First-principles data

zinc-blende GaSb in F-43m; PBE+D3; conventional cell volume (8 atoms): 235.0 Å³
B1 TaC; MS1; cell volume: 88.19 Å³; number of formula units Z: 4; volume per atom: 11.02 Å³
L10 PdFe; DFT-r2SCAN; cell volume: 27.40 Å³; number of formula units Z: 1
CsCl-type TlI in Pm-3m; DFT (LDA); unit-cell volume (Z = 1): 67.06 Å³; volume per atom: 33.53 Å³
Y2CF2 in P-3m1; DFT-PBEsol; unit cell volume (5 atoms): 72.07 Å³; volume per atom: 14.41 Å³
rhombohedral NiPdSi4 in R-3m, rhombohedral; PET-OMat-S (machine-learned potential); cell volume (hexagonal axes): 267.1 Å³; number of atoms in the cell: 18
orthorhombic Pb2OIF in Cmme, orthorhombic; r²SCAN+rVV10; volume of the conventional unit cell (20 atoms): 467.0 Å³; volume per atom: 23.35 Å³
Sc5AsSe4 in I4/m; r²SCAN+rVV10; volume of the unit cell (20 atoms): 404.0 Å³